First-principles data

1. MgGa2GeN4 (space group I-4, tetragonal): r2SCAN unit cell volume 184.2 Å³, number of formula units Z 2
2. Na2SrSn4 (space group C2/c, monoclinic): PBE unit cell volume 864.4 Å³, number of atoms in the cell 28